Calculated properties

Compound & Symmetry & Functional & Result \\
\hline
Cu2AsSe2S & Cmc21 & r²SCAN & free-carrier plasma frequency 2.35 eV; rms electron group velocity at E_F 2.86 ×10⁵ m/s; product of resistivity and mean free path 26.8 ×10⁻¹⁶ Ω m²; ħω_p,min 1.74 eV; ω_p,max 2.98 eV; resistivity × MFP along the best axis 17.5 ×10⁻¹⁶ Ω m² \\
ScNiPt2 & P4/mmm & r²SCAN & free-carrier plasma frequency 4.35 eV; rms electron group velocity at E_F 4.59 ×10⁵ m/s; product of resistivity and mean free path 13.9 ×10⁻¹⁶ Ω m²; ħω_p,min 3.93 eV; ω_p,max 4.55 eV; resistivity × MFP along the best axis 13.0 ×10⁻¹⁶ Ω m² \\
Cs3RbTl2F9 & P-3m1 & r²SCAN & free-carrier plasma frequency 1.63 eV; rms electron group velocity at E_F 4.32 ×10⁵ m/s; product of resistivity and mean free path 79.7 ×10⁻¹⁶ Ω m²; ħω_p,min 0.12 eV; ω_p,max 2.00 eV; resistivity × MFP along the best axis 53.3 ×10⁻¹⁶ Ω m² \\
SrIrGa & C2/m & r²SCAN & free-carrier plasma frequency 3.71 eV; rms electron group velocity at E_F 4.13 ×10⁵ m/s; product of resistivity and mean free path 16.6 ×10⁻¹⁶ Ω m²; ħω_p,min 2.27 eV; ω_p,max 4.28 eV; resistivity × MFP along the best axis 12.8 ×10⁻¹⁶ Ω m² \\
MnTeF2 & R-3m & r2SCAN+U+rVV10 & free-carrier plasma frequency 5.84 eV; rms electron group velocity at E_F 9.03 ×10⁵ m/s; product of resistivity and mean free path 16.6 ×10⁻¹⁶ Ω m²; ħω_p,min 0.13 eV; ω_p,max 7.16 eV; resistivity × MFP along the best axis 11.1 ×10⁻¹⁶ Ω m² \\
Mo6GaAl & Pm-3 & r²SCAN & free-carrier plasma frequency 4.22 eV; rms electron group velocity at E_F 4.68 ×10⁵ m/s; product of resistivity and mean free path 13.8 ×10⁻¹⁶ Ω m² \\
LaPdSi2 & Cmcm & r²SCAN & free-carrier plasma frequency 4.42 eV; rms electron group velocity at E_F 6.30 ×10⁵ m/s; product of resistivity and mean free path 17.0 ×10⁻¹⁶ Ω m²; ħω_p,min 3.42 eV; ω_p,max 4.91 eV; resistivity × MFP along the best axis 14.3 ×10⁻¹⁶ Ω m² \\
Sr2Pd2Ge & C2/c & r²SCAN & free-carrier plasma frequency 2.62 eV; rms electron group velocity at E_F 3.23 ×10⁵ m/s; product of resistivity and mean free path 25.1 ×10⁻¹⁶ Ω m²; ħω_p,min 2.14 eV; ω_p,max 3.35 eV; resistivity × MFP along the best axis 16.4 ×10⁻¹⁶ Ω m² \\